Calculated properties

PbCa3S4 in #65
functional: PBEsol
cell volume V: 373.2 Å³
number of atoms in the cell: 16

Co2TaAl3 in #65
functional: HSE06
cell volume V: 160.2 Å³
number of atoms in the cell: 12

La3NiAlS7 in P63
functional: r2SCAN
cell volume V (24 atoms): 545.3 Å³
volume per atom: 22.72 Å³

baddeleyite-type TiO2 in P21/c
functional: PET-MAD-S 1.6 (machine-learned potential)
cell volume V: 118.0 Å³
number of formula units Z: 4

Ba2LaTaO6 in #148
functional: r2SCAN
cell volume V (hexagonal axes, Z = 3): 485.9 Å³

Ag3Zn4 in I4/mmm
functional: r2SCAN
cell volume V: 215.3 Å³
number of formula units Z: 2

Mg3Co4Si4 in #217
functional: MS-B86bl
cell volume V: 323.3 Å³
number of formula units Z: 2

TiV(PO4)2 in C2/m
functional: r2SCAN+U
cell volume V: 264.2 Å³
number of formula units Z: 2

IrPt2B3 in #12
functional: r2SCAN
cell volume V: 273.6 Å³
number of atoms in the cell: 24
volume per atom: 11.40 Å³

K2Cu(C2O4)2·4H2O in #14
functional: r2SCAN+rVV10
cell volume V: 562.7 Å³
number of formula units Z: 2

FeSn3 in #64
functional: r2SCAN
cell volume V: 730.9 Å³
number of atoms in the cell: 32

NaCuNiF6 in #146
functional: HSE06
cell volume V (hexagonal axes, 27 atoms): 327.0 Å³
volume per atom: 12.11 Å³